| Crystal | Method | Remark | Result |
|---|---|---|---|
| B-Si-Zr-O glass (cation ratio B:Si:Zr = 62:26:12) | r2SCAN with HSE06's shift | a learned potential made the glass | computed Tauc gap 6.050 eV; refractive index at 633 nm 1.557 |
| Li-doped SiO$_{2}$ glass (10 cation % Li) | r2SCAN with HSE06's shift | a learned potential made the glass | computed Tauc gap 7.776 eV; refractive index at 633 nm 1.479 |
| Al-Si-B-O glass (cation ratio Al:Si:B = 69:26:5) | r2SCAN with HSE06's shift | a learned potential made the glass | computed Tauc gap 5.816 eV; refractive index at 633 nm 1.624 |
| amorphous Hf59Al41 oxide | r2SCAN with HSE06's shift | a learned potential made the glass | computed Tauc gap 5.630 eV; refractive index at 633 nm 1.979 |
| germanium-arsenic-selenium glass (37 at.% Ge, 23 at.% As and 40 at.% Se) | r2SCAN with HSE06's shift | a learned potential made the glass; this method failed a lab check: Tauc gap, between like materials | computed Tauc gap 0.962 eV |
| Ta-Zr-La-O glass (cation ratio Ta:Zr:La = 54:39:7) | r2SCAN with HSE06's shift | a learned potential made the glass | computed Tauc gap 4.925 eV; refractive index at 633 nm 2.132 |
| Si-Ba-O glass (cation ratio Si:Ba = 66:34) | r2SCAN with HSE06's shift | a learned potential made the glass | computed Tauc gap 6.232 eV; refractive index at 633 nm 1.624 |
| (Hf$_{0.64}$Zr$_{0.27}$Si$_{0.09}$)O$_{2}$ glass | r2SCAN with HSE06's shift | a learned potential made the glass | computed Tauc gap 5.274 eV; refractive index at 633 nm 2.086 |
| Hf-Al-Zr-O glass (cation ratio Hf:Al:Zr = 39:38:23) | r2SCAN with HSE06's shift | a learned potential made the glass | computed Tauc gap 5.538 eV; refractive index at 633 nm 1.976 |